DFT results

[r2SCAN+U] WZn2O4 (24-1) surface in C2/c, outermost layer a half-occupied layer of O, subsurface Zn, ZnWO2, a half-occupied layer of O and 2 O: surface energy γ = 0.4 J/m2
[HSE06] CuAcF6 (11-20) surface in R-3m, film thickness 3.6 Å: surface ionization energy = 10.3 eV
[r²SCAN] Na3LiF4 in Cmmm: me*[001] = 0.62 mₑ, electron effective mass along the b axis = 0.63 mₑ, electron effective mass along a = 0.63 mₑ
[HISS] Sn2CdMgP4 in I-4: B0 = 70 GPa
[r2SCAN+rVV10] a-As8Ge14Sb14Te64 (remark: a learned potential made the glass): volumetric mass density = 5.585 g cm⁻³, E-modulus = 20.465 GPa, average coordination number = 2.643, average nearest-neighbor bond length = 2.764 Å, energy of formation from the elements = 0.048 eV/atom
[r²SCAN] CoMgSc in Cmcm: scandium electric field gradient (Vzz) = 2.40 ×10²¹ V/m², asymmetry parameter of the electric field gradient at Sc = 0.46, modulus of the scandium nuclear quadrupole coupling e²Qq/h = 12.8 MHz, highest ν_NQR(Sc) = 2.68 MHz, magnesium electric field gradient (Vzz) = -1.32 ×10²¹ V/m², asymmetry parameter of the electric field gradient at Mg = 0.16
[r²SCAN] Ir5Ta4Zr in P4/mmm: DOS at EF with SOC = 0.80 per eV per atom, atomization energy per atom with SOC = 7.43 eV/atom
[r²SCAN] GaRbPH in P3m1, at 300 kelvin: κL = 2.8 W/m·K, isotope-pure lattice thermal conductivity (LTC) = 2.9 W/m·K, κ_lat (grain size 100 nm) = 2.3 W/m·K, lattice contribution to the thermal diffusivity = 1.9 mm²/s, heat capacity at constant volume (Cv) = 1.48 MJ/(m³ K), heat-capacity-weighted mean anharmonic linewidth relative to frequency (%) = 2.6